Computed values

Formula & Space group & System & Method & Remark & Result \\
\hline
IrPSe & Pca2$_1$, #29 & - & DFT-r2SCAN & without LO-TO splitting & highest Γ-point phonon frequency 440 cm-1 \\
SrPt2Ga2 & I4/mmm & - & DFT-r2SCAN & - & Re ε$_r$ at 633 nm wavelength -12; imaginary part of the dielectric constant at a wavelength of 633 nm 12 \\
Ag$_2$GaBO$_4$ & I$\bar{4}$, #82 & point defect $\mathrm{Be_{B}}$ & DFT-HSE06 & further charges may be stable & acceptor ionization energy (0/−) 0.71 eV; (0/−) acceptor level below the conduction band 1.36 eV \\
Cu3Au-type PdCu$_3$ & - & calculated at 300 K & DFT-r2SCAN & - & median heat-carrier MFP 7.6 nm; median group speed of heat-conducting phonon modes 2.4 km s⁻¹; median τ$_{ph}$ (heat carriers) 3.2 ps \\
BaCaZnP$_2$ & Cmc2$_1$, #36 & point defect $\mathrm{V_{Ca}}$, in the growth regime where the defect forms most readily & r2SCAN+rVV10 with HSE06 band edges & further charges may be stable & formation energy ΔE$_f$ with the Fermi level at the center of the bandgap 1.77 eV \\
YO(NO$_3$) & Pcca, #54 & - & r2SCAN+rVV10 & - & F$_{vib}$ including zero-point energy at 50 K 94 meV atom⁻¹; F$_{vib}$ including zero-point energy at 100 K 93 meV atom⁻¹; F$_{vib}$ including zero-point energy at 200 K 84 meV atom⁻¹; F$_{vib}$ including zero-point energy at 298 K 69 meV atom⁻¹; F$_{vib}$ including zero-point energy at 600 K -9 meV atom⁻¹; F$_{vib}$ including zero-point energy at 1000 K -164 meV atom⁻¹ \\
LiBaAs & P$\bar{6}$m2, #187 & - & r2SCAN+rVV10 & - & root-mean-square displacement of Li along one axis at 0 K 0.088 Å; root-mean-square displacement of Ba along one axis at 0 K 0.041 Å; root-mean-square displacement of As along one axis at 0 K 0.047 Å \\
BaZnF$_4$ & Cmc2$_1$, #36 & - & DFT-r2SCAN & - & root mean square displacement (RMSD) of F along the crystallographic a axis at 298 K 0.122 Å; b-axis RMS displacement of F at 298 K 0.142 Å; rms vibrational amplitude of fluorine in the c direction at 298 K 0.127 Å \\
K$_4$LaY$_3$Te$_8$ & R$\bar{3}$m, #166 & - & r2SCAN+rVV10 & - & convex hull distance ΔE$_{hull}$ 6 meV atom⁻¹; cohesive energy per atom 4.24 eV/atom; density ρ 4.58 g/cm^3; formation energy with SOC -1.673 eV/atom \\
K$_3$GeTe$_3$ & C2/c, #15 & - & r2SCAN+rVV10 shifted to the HSE06 gap & - & refractive index for 589 nm light polarised parallel to the b-axis 2.66; refractive index at 589 nm at 17° to the c axis 2.89; index of refraction at 22° to the a-axis for a wavelength of 589 nm 3.09 \\
Ba$_2$Ag & C2/m, #12 & - & DFT-r2SCAN & - & elastic stiffness C44 8.4 GPa; elastic stiffness C55 6.9 GPa; elastic stiffness C66 7.3 GPa; elastic stiffness C15 -0.5 GPa; elastic stiffness C25 0.5 GPa; elastic stiffness C35 2.4 GPa \\
Li$_2$Mn$_3$AlO$_8$ & C2/m, #12 & - & r2SCAN+U & - & average volume per atom 10 Å^3/atom \\